Simulation summary

r²SCAN predicts that Y<sub>2</sub>Mg<sub>6</sub>Zr [P6/mmm] has an absorption cross section per unit volume of a small sphere in water from 400 to 700 nm of 25 μm²/μm³ and an absorption cross section per unit volume of a small sphere in water from 700 to 1350 nm of 5.2 μm²/μm³.

r²SCAN predicts that ScAu<sub>8</sub>Zn<sub>2</sub> [C2/m] has a N(E<sub>F</sub>) of 0.23 per eV per atom.

r²SCAN predicts that Ca<sub>2</sub>InRuO<sub>6</sub> [P2<sub>1</sub>/c] (at 600 kelvin) has a third-order anharmonic force in classically sampled thermal configurations as a percent of the harmonic force of 22, a four-phonon share of heat-carrying phonon scattering in per cent of 15 and a tunnelling contribution as a percentage of thermal conductivity of 28.

r²SCAN gives WSi3 [Pm-3n] a calculated band gap of 0.00 eV.

r²SCAN gives Ir<sub>2</sub>Ga(110) [P2/m] an E<sub>surf</sub> of 1.82 J m-2.

r²SCAN predicts that zeta-Fe2N-type vanadium hemicarbide(111) (V-terminated, with V and V beneath) has an electron work function of 3.58 eV.

r²SCAN gives Cr<sub>7</sub>Al<sub>45</sub>(100) [C2/m] (terminated by 2 Al, with 2 Al and 2 Al beneath) an electron work function of 4.18 eV.

r2SCAN + SOC predicts that free holes in ordered SrSe<sub>0.2</sub>S<sub>0.8</sub> [C2/m] has a (PF/τ)_max (300 K) of 6.6 ×10¹⁰ W/(m K² s), a (PF/τ)_max (600 K) of 19 ×10¹⁰ W/(m K² s) and a (PF/τ)_max (900 K) of 32 ×10¹⁰ W/(m K² s).